DFT results

r2SCAN+rVV10 run on SnYBr5 (space group P21/m) finished: yttrium electric field gradient (Vzz) = -3.73 ×10²¹ V/m², η of the EFG at Y = 0.10, tin electric field gradient (Vzz) = -2.89 ×10²¹ V/m², η of the EFG at Sn = 0.67
r2SCAN with HSE06 band edges run on Li2GeO3 (space group Cmc21), chlorine-on-oxygen substitution, site 8b at 0.15 0.18 0.4, in the growth that favours it most finished: ΔEf(q = +1) with the Fermi energy at the VBM = -1.69 eV, ΔEf(q = 0) with the Fermi energy at the VBM = 3.00 eV, ΔEf(q = -1) with the Fermi energy at the VBM = 6.72 eV
DFT-r2SCAN run on Y3Ga3Al2O12 (space group Ia-3d) finished: conduction-band effective mass = 0.41 m_e
r2SCAN with HSE06 band edges run on ZnBeSi2As4 (space group I-4), vacancy on the arsenic sublattice finished: ZPL energy for electron capture by the 0 charge state = 1.04 eV, relaxation energy E_rel (electron capture, initial charge 0) = 0.29 eV, average phonon energy for electron capture in charge state 0 = 28 meV, S (Huang–Rhys, lower bound) for e⁻ capture at q = 0 = 10.2, classical energy barrier to non-radiative electron capture by the defect in charge state 0 = 0.49 eV, free-to-bound emission peak (radiative electron capture, initial q = 0) = 0.75 eV
DFT-r2SCAN run on LaBiScO2 (space group Cmcm) finished: C_abs/V of a small sphere in water (400–700 nm) = 13 μm²/μm³, C_abs/V of a small sphere in water (700–1350 nm) = 18 μm²/μm³
DFT-r2SCAN run on SrNiSn (space group C2/m) finished: resistivity × MFP, worst axis = 41.1 ×10⁻¹⁶ Ω m²
DFT-r2SCAN run on TiSiO4 (space group I41/a) finished: low-frequency dielectric constant = 21 [measured: Ti0.5Si0.5O2 (alloy): static permittivity 23 (sol-gel film calcined at 600 C, 0.5 kHz to 13 MHz, approximate)]
DFT-r2SCAN run on Zr5Ru4In (space group P4/mmm) finished: unscreened free-electron (Drude) plasma energy = 2.59 eV, lowest principal unscreened plasma frequency = 2.12 eV, ħω of the lowest plasmon = 12.24 eV, opaque-surface solar absorptance α_sol = 43 %, T_vis of a 10 nm film = 20 %, width of the photon-energy range with hyperbolic dispersion = 0.00 eV